DFT results

* CH₃EuO₇S (space group P4₃): r2SCAN+rVV10 C-site V_zz 4.43 ×10²¹ V/m², EFG asymmetry parameter η at the C site 0.56, S-site V_zz 1.01 ×10²¹ V/m², EFG asymmetry parameter η at the S site 0.32, magnitude of the S quadrupole coupling constant 1.69 MHz, highest nuclear quadrupole resonance frequency of sulfur 0.857 MHz
* AgCu(SeO₄)₂ (space group P1̄): r2SCAN+U Se-site V_zz 0.83 ×10²¹ V/m², EFG asymmetry parameter η at the Se site 0.81
* Y3PtIn3Si2 (space group P-62m): r²SCAN Y-site V_zz 1.16 ×10²¹ V/m², EFG asymmetry parameter η at the Y site 0.38, In-site V_zz -9.80 ×10²¹ V/m², EFG asymmetry parameter η at the In site 0.14, magnitude of the In quadrupole coupling constant 183 MHz, highest nuclear quadrupole resonance frequency of indium 30.5 MHz
* UO₂(C₂O₄)·3H₂O (space group P2₁/c): r2SCAN+rVV10 U-site V_zz 106 ×10²¹ V/m², EFG asymmetry parameter η at the U site 0.11
* YZnSi (space group I4₁md): r²SCAN Si-site V_zz -0.57 ×10²¹ V/m², EFG asymmetry parameter η at the Si site 0.26
* SrBiSbO₆ (space group P3̄1c): r²SCAN O-site V_zz -9.56 ×10²¹ V/m², EFG asymmetry parameter η at the O site 0.86, magnitude of the O quadrupole coupling constant 5.91 MHz, highest nuclear quadrupole resonance frequency of oxygen 1.60 MHz
* Ba2PdCuZn6 (space group Fm-3m): r²SCAN Ba-site V_zz 0.00 ×10²¹ V/m², Pd-site V_zz 0.00 ×10²¹ V/m², Cu-site V_zz 0.00 ×10²¹ V/m², Zn-site V_zz -11.5 ×10²¹ V/m², EFG asymmetry parameter η at the Zn site 0.00, magnitude of the Zn quadrupole coupling constant 33.9 MHz
* ScMgNi10 (space group Pmmm): r²SCAN Sc-site V_zz 3.76 ×10²¹ V/m², EFG asymmetry parameter η at the Sc site 0.04, magnitude of the Sc quadrupole coupling constant 20.0 MHz, highest nuclear quadrupole resonance frequency of scandium 4.29 MHz, Mg-site V_zz 1.70 ×10²¹ V/m², EFG asymmetry parameter η at the Mg site 0.00
* Rb₂CdSiTe₄ (space group I4̄2m): r2SCAN+rVV10 Rb-site V_zz 5.07 ×10²¹ V/m², EFG asymmetry parameter η at the Rb site 0.56, magnitude of the Rb quadrupole coupling constant 16.4 MHz, highest nuclear quadrupole resonance frequency of rubidium 8.60 MHz, Cd-site V_zz -4.33 ×10²¹ V/m², EFG asymmetry parameter η at the Cd site 0.00
* SrAg(CO₃)₂ (space group C2/c): r²SCAN C-site V_zz 2.96 ×10²¹ V/m², EFG asymmetry parameter η at the C site 0.14
* KAuP₂ (space group C2/c): r²SCAN K-site V_zz 2.03 ×10²¹ V/m², EFG asymmetry parameter η at the K site 0.17, magnitude of the K quadrupole coupling constant 2.96 MHz, highest nuclear quadrupole resonance frequency of potassium 1.49 MHz, P-site V_zz -9.05 ×10²¹ V/m², EFG asymmetry parameter η at the P site 0.62
* EuCO₂Cl (space group C2/m): r²SCAN O-site V_zz -12.3 ×10²¹ V/m², EFG asymmetry parameter η at the O site 0.71, magnitude of the O quadrupole coupling constant 7.61 MHz, highest nuclear quadrupole resonance frequency of oxygen 2.11 MHz, Cl-site V_zz -2.07 ×10²¹ V/m², EFG asymmetry parameter η at the Cl site 0.07
* TlScSeS (space group R3m): r2SCAN+rVV10 Tl-site V_zz -11.0 ×10²¹ V/m², EFG asymmetry parameter η at the Tl site 0.00, Sc-site V_zz 0.26 ×10²¹ V/m², EFG asymmetry parameter η at the Sc site 0.00, magnitude of the Sc quadrupole coupling constant 1.36 MHz, highest nuclear quadrupole resonance frequency of scandium 0.291 MHz
* Rb₅Sb₂Br₂ (space group Cmce): r2SCAN+rVV10 Sb-site V_zz -29.3 ×10²¹ V/m², EFG asymmetry parameter η at the Sb site 0.92, magnitude of the Sb quadrupole coupling constant 384 MHz, highest nuclear quadrupole resonance frequency of antimony 103 MHz, Br-site V_zz 0.57 ×10²¹ V/m², EFG asymmetry parameter η at the Br site 0.47
* TbCu₄In (space group F4̄3m): r²SCAN Tb-site V_zz 0.00 ×10²¹ V/m², Cu-site V_zz -5.49 ×10²¹ V/m², EFG asymmetry parameter η at the Cu site 0.00, magnitude of the Cu quadrupole coupling constant 29.2 MHz, highest nuclear quadrupole resonance frequency of copper 14.6 MHz, In-site V_zz 0.00 ×10²¹ V/m²
* Mg₂PdPt₅ (space group Pbam): r²SCAN Mg-site V_zz 0.10 ×10²¹ V/m², EFG asymmetry parameter η at the Mg site 0.62, magnitude of the Mg quadrupole coupling constant 0.499 MHz, highest nuclear quadrupole resonance frequency of magnesium 0.141 MHz, Pd-site V_zz -3.81 ×10²¹ V/m², EFG asymmetry parameter η at the Pd site 0.16